Calculated properties

- BaCd2AgSi (barium cadmium silver silicide) (I4mm, no. 107): r2SCAN+SOC conventional cell volume 247.6 Å³, number of formula units Z 2
- PbNbO3 (lead niobium oxide) (Pm-3m, no. 221): LDA conventional cell volume (5 atoms) 64.86 Å³
- K2FeGeTe4 (I-42m): r2SCAN+rVV10 conventional cell volume (Z = 2) 507.1 Å³
- YFe3 intermetallic (R-3m, no. 166): LDA conventional cell volume (hexagonal axes) 488.9 Å³, number of formula units Z 9
- alpha-quartz SiO2 (P3221): non-SCC DFTB (tight binding) conventional cell volume 110.7 Å³, number of formula units Z 3
- BaCu2BiSb (barium copper bismuth antimonide) (P4/nmm, no. 129): r2SCAN+rVV10 conventional cell volume (Z = 2) 241.7 Å³, volume per atom 24.17 Å³
- Ti4VN5 (titanium vanadium nitride) (I4/mmm, no. 139): r2SCAN conventional cell volume 188.0 Å³, number of formula units Z 2
- PrMnAl2Sn2 intermetallic (Cmcm, no. 63): PBE conventional cell volume 528.5 Å³, number of atoms in the cell 24
- SrCuO6I (P312, no. 149): SevenNet-0+D3(BJ) (machine-learned potential) conventional cell volume (Z = 1) 124.4 Å³
- Hf2TiC3 (hafnium titanium carbide) (I4/mmm, no. 139): rSCAN conventional cell volume (Z = 2) 141.4 Å³, volume per atom 11.78 Å³
- Ti3P-type Ta3Si: r2SCAN conventional cell volume 537.0 Å³, number of atoms in the cell 32
- Ni2ZrGa (P63/mmc): r2SCAN conventional cell volume 115.0 Å³, number of atoms in the cell 8